| crystal | symmetry | system | functional | remark | formation energy from the elements [eV/atom] |
|---|---|---|---|---|---|
| Sn2Pb3HgSe6 | C2/m | - | PBEsol | - | -0.42 |
| La2MoO6 | C2/c | spin-restricted | r²SCAN | - | -2.97 |
| Be4Te3Se | P-4m2 | - | HSE06 | - | -0.58 |
| UTa2O8 | C2/m | - | r²SCAN | - | -3.12 |
| TiNb2Ga3 | Cmmm | - | WC | doubtful: it includes the strain energy of another functional's geometry | -0.37 |
| MgTiN2 | P4/mmm | - | r²SCAN | - | -1.43 |
| C9H13ClNO2P | P-1 | - | r2SCAN+rVV10 | - | -0.33 |
| Ba4CoCuAg2N2 | I4/mmm | - | r²SCAN | - | -0.32 |
| Tl2SrPuSe4 | P2/m | - | r2SCAN+rVV10 | - | -1.36 |
| MnRuIrGe | F-43m | - | r²SCAN | - | -0.36 |
| Zr3Rh4Al8 | Fm-3m | - | r²SCAN | - | -0.91 |
| Mn2NiCu2Al | C2/m | - | r²SCAN | - | -0.23 |